First-principles data

- CrAu2O2 [#164], (0001) biaxial strain, ε∥ = +1%, ε⊥ = 0: PBEsol electron spin polarization in an energy window around EF 86.15 %, maximum local spin moment 2.299 μB, ΔE vs. the undeformed cell 2.933 meV atom⁻¹, direction-averaged in-plane stress σip (positive for tension) 3.658 GPa